DFT results

monoclinic MnTiO$_4$ [P2$_1$/c, No. 14]
functional: r2SCAN+U
frequency of the most intense infrared-active mode: 372 cm⁻¹
integrated molar absorption coefficient of the strongest IR line: 1933 km/mol per formula unit
ΣI_IR/V (all modes): 200.43 km/mol per Å³
fraction of the total IR intensity in the strongest line: 16 %
frequency of the highest optical mode at q = 0 neglecting LO–TO splitting: 797 cm⁻¹